We ran r²SCAN on C38-type MnAlGe and found that its highest phonon frequency is 376 cm-1, its mean phonon frequency is 216 cm-1, its Debye temperature of the mean phonon frequency is 415 K, its widest phonon gap is 28 cm-1, its zero point energy is 40.2 meV/atom and its isochoric specific heat at 298 K is 0.439 J/(g K).